CaPt2GaGe (No. 129) / r2SCAN / density of states at the Fermi level with spin-orbit coupling 0.56 per eV per atom
Zr4RuRh (No. 123) / r2SCAN / c-axis resistivity scaling figure of merit (ρ0λ) 27.44 10⁻¹⁶ Ω m²
ScAlCr2S6 (No. 146) / r²SCAN shifted to the HSE06 gap / static refractive index n(0) 2.91 / electronic part of the relative permittivity (εel) 8.47 / refractive index n (λ = 589 nm) 3.67 / long-wavelength Δn 0.073 / birefringence Δn at 589 nm 0.017 / direct optical absorption onset E_onset at 1 μm⁻¹ 2.01 eV
VRhAu (Cmcm) / r2SCAN / g(EF) 0.60 per eV per atom
Sr2Sc2O5 (No. 46) / r²SCAN+rVV10 / hole self-trapping energy 0.412 eV / depth of the hole polaron level 1.45 eV
C10H8Hg2N6S4 (No. 15) / r²SCAN+rVV10 / energy above the convex hull 285 meV/atom / crystal binding energy relative to isolated atoms 4.51 eV per atom / density 2.97 g/cm³ / formation energy with SOC 0.100 eV per atom
AgIn2S4 (No. 227) / r2SCAN / incompressibility 71 GPa
RbNa2VO4 (No. 121) / r2SCAN / NN V–O separation 1.72 Å / NN Na–O separation 2.32 Å / NN Rb–O separation 2.87 Å
CaNiCu2Ga4 (No. 166) / r2SCAN / energy width ΔE of the hyperbolic window 0.58 eV / absorptive part ε2 of the interband dielectric function averaged from 800 to 2500 nm 26
HgGa4As4S (No. 160) / r2SCAN / elastic shear modulus 40 GPa / Young's modulus of elasticity 101 GPa
Nb2MoO8 (No. 1), point defect Mo_Nb, Wyckoff site 1a, x = 0, y = 0, z = 0 / r²SCAN with HSE06 band edges (remark: further charges may be stable) / emission FWHM at 300 K for hole capture in charge state 0 0.65 eV
Nd2Rh3Al9 (No. 63) / PBEsol with Hubbard-I f levels / calculated Hubbard-I band gap, where it vanishes or is determined by a 4f level 0.00 eV
Bi2MoO6 (Pca21) / r2SCAN / C44 55.5 GPa / C55 34.0 GPa / C66 67.3 GPa
MnSn3(PO4)4 (Pm) / r²SCAN+U / hole effective mass along the b axis 0.74 mₑ / effective mass of holes at 2° to the a-axis 4.8 mₑ
Hf3N2 (R-3c) / r2SCAN / incompressibility 224 GPa
Mg2Cd3ZnS6 (No. 10) / HSE06@PBE / calculated smallest valence-to-conduction band gap at the same k-point 1.866 eV